Computed values

- monoclinic ordered Mg$_{0.25}$Zn$_{0.75}$O (Cm): r²SCAN, of the electrons alone, at long wavelengths birefringence δ 0.017, refractive index 1.954
- Ti3Co2Pd (P4/mmm): r2SCAN DOS(E$_F$) 0.71 per eV per atom
- cubic Cu$_9$Al$_3$Ge (P$\bar{4}$3m): r2SCAN total magnetic moment per atom 0.00 μB/atom
- Rb2SBr4 (I4/mmm): optB88-vdW min. optical phonon freq. at Γ (imag. as negative) 20.33 1/cm